Computed values

La2NiS (Cmcm, no. 63), neutral La-site vacancy (V_La) (7-fold site), 32-atom supercell by DFT-HSE06 => D(E) averaged from about 0.4 eV below to about 0.4 eV above EF 0.537 states/eV per atom
Pt4CuAl3 (C2/m, no. 12) by DFT-HSE06 => D(E) averaged from about 0.4 eV below to about 0.4 eV above EF 0.177 states/eV per atom
Hf2NbWC4 (P-1, no. 2) by AM05 => D(E) averaged from about 0.4 eV below to about 0.4 eV above EF 0.316 states/eV per atom
La4SnAsS2 (P2/m, no. 10), Si incorporated on the As sublattice (Si_As), 1 in every 4 substituted by r2SCAN+SOC => D(E) averaged from about 0.4 eV below to about 0.4 eV above EF 0.313 states/eV per atom
Hf3CN2 (C2/m, no. 12), C2/m-type order, 50% pairs of dissimilar atoms by TPSS => D(E) averaged from about 0.4 eV below to about 0.4 eV above EF 0.257 states/eV per atom
Ti8Co2PdSb4 (C2), Hf substituting for Ti, 1 in 16 by vdW-DF3-opt2 => D(E) averaged from about 0.4 eV below to about 0.4 eV above EF 0.957 states/eV per atom
tetragonal YSi2, Ge incorporated on the Si sublattice (Ge_Si), 1 in every 20 substituted by DFT-PBEsol => D(E) averaged from about 0.4 eV below to about 0.4 eV above EF 0.417 states/eV per atom
Ca4RhAg3 (R-3m, no. 166) by vdW-DF-C09 => D(E) averaged from about 0.4 eV below to about 0.4 eV above EF 0.501 states/eV per atom